First-principles data

At the r2SCAN+U shifted to the HSE06 gap level, Li2MnO2F (space group P-1) shows a refractive index at long wavelengths of 1.85, an electronic permittivity of 3.44, a refractive index at 589 nm of 1.90, a birefringence at long wavelengths of 0.289, a birefringence at 589 nm of 0.323 and a Abbe number of 25. According to r2SCAN shifted to the HSE06 gap, AlBiO3 (space group #14) has a refractive index at long wavelengths of 2.04, an electronic permittivity of 4.17, a refractive index at 589 nm of 2.10, a birefringence at long wavelengths of 0.095, a birefringence at 589 nm of 0.107 and a Abbe number of 26. According to r2SCAN shifted to the HSE06 gap, ThV2O9Se (space group #57) has a refractive index at long wavelengths of 2.11, an electronic permittivity of 4.47, a refractive index at 589 nm of 2.18, a birefringence at long wavelengths of 0.095, a birefringence at 589 nm of 0.102 and a Abbe number of 21. At the r2SCAN shifted to the HSE06 gap level, Rh2ZrHfLi2Ge2 (space group #115) shows a refractive index at long wavelengths of 3.92, an electronic permittivity of 15.4, a refractive index at 589 nm of 4.75, a birefringence at long wavelengths of 0.002, a birefringence at 589 nm of 0.001 and an onset of direct absorption at 1 per μm of 2.46 eV. At the r2SCAN shifted to the HSE06 gap level, Ba2LiSi3 (space group #70) shows a refractive index at long wavelengths of 4.43, an electronic permittivity of 19.6, a refractive index at 589 nm of 3.41, a birefringence at long wavelengths of 0.821, a birefringence at 589 nm of 0.316 and an onset of direct absorption at 1 per μm of 0.42 eV. According to r2SCAN shifted to the HSE06 gap, Cd3GeSe2F6 (space group #12) has a refractive index at long wavelengths of 2.01, an electronic permittivity of 4.03, a refractive index at 589 nm of 2.09, a birefringence at long wavelengths of 0.163, a birefringence at 589 nm of 0.188 and a Abbe number of 15. According to r2SCAN+rVV10 shifted to the HSE06 gap, GaSr2O3Br (space group #129) has a refractive index at long wavelengths of 1.89, an electronic permittivity of 3.56, a refractive index at 589 nm of 1.92, a birefringence at long wavelengths of 0.006, a birefringence at 589 nm of 0.006 and a Abbe number of 38. At the r2SCAN+rVV10 shifted to the HSE06 gap level, LaCm3O4Br4 (space group Amm2) shows a refractive index at long wavelengths of 2.08, an electronic permittivity of 4.33, a refractive index at 589 nm of 2.12, a birefringence at long wavelengths of 0.059, a birefringence at 589 nm of 0.062 and a Abbe number of 38. At the r2SCAN shifted to the HSE06 gap + SOC level, BiF3 (space group Pnma) shows a refractive index at long wavelengths of 1.90, an electronic permittivity of 3.61, a refractive index at 589 nm of 1.94, a birefringence at long wavelengths of 0.004, a birefringence at 589 nm of 0.004 and a Abbe number of 32. Experimentally, BiF3 (cubic, Fm-3m) has a refractive index of 1.74 (at 589 nm). According to r2SCAN+rVV10 shifted to the HSE06 gap, Pu2AgTl3Se6 (space group #12) has a refractive index at long wavelengths of 3.77, an electronic permittivity of 14.2, a refractive index at 589 nm of 2.90, a birefringence at long wavelengths of 0.472, a birefringence at 589 nm of 0.523 and an onset of direct absorption at 1 per μm of 0.68 eV. At the r2SCAN+rVV10 shifted to the HSE06 gap level, Pu2ScRb3Te6 (space group #12) shows a refractive index at long wavelengths of 2.41, an electronic permittivity of 5.81, a refractive index at 589 nm of 2.67, a birefringence at long wavelengths of 0.224, a birefringence at 589 nm of 0.402 and an onset of direct absorption at 1 per μm of 2.21 eV. At the r2SCAN shifted to the HSE06 gap level, V2SnBaO8 (space group #12) shows a refractive index at long wavelengths of 1.90, an electronic permittivity of 3.59, a refractive index at 589 nm of 1.94, a birefringence at long wavelengths of 0.093, a birefringence at 589 nm of 0.099 and a Abbe number of 29. According to r2SCAN+rVV10 shifted to the HSE06 gap, CdMgTl2Br6 (space group #148) has a refractive index at long wavelengths of 2.05, an electronic permittivity of 4.22, a refractive index at 589 nm of 2.12, a birefringence at long wavelengths of 0.039, a birefringence at 589 nm of 0.043 and a Abbe number of 20. According to r2SCAN+rVV10 shifted to the HSE06 gap, K2CeSe3 (space group C2/m) has a refractive index at long wavelengths of 2.37, an electronic permittivity of 5.64, a refractive index at 589 nm of 3.08, a birefringence at long wavelengths of 0.206, a birefringence at 589 nm of 0.695 and an onset of direct absorption at 1 per μm of 2.15 eV. According to r2SCAN shifted to the HSE06 gap, Sr2(CN2)Br2 (space group C2/m) has a refractive index at long wavelengths of 1.81, an electronic permittivity of 3.27, a refractive index at 589 nm of 1.84, a birefringence at long wavelengths of 0.238, a birefringence at 589 nm of 0.261 and a Abbe number of 35. At the r2SCAN shifted to the HSE06 gap level, CePbRa2O6 (space group #148) shows a refractive index at long wavelengths of 2.13, an electronic permittivity of 4.56, a refractive index at 589 nm of 2.21, a birefringence at long wavelengths of 0.006, a birefringence at 589 nm of 0.006 and a Abbe number of 20.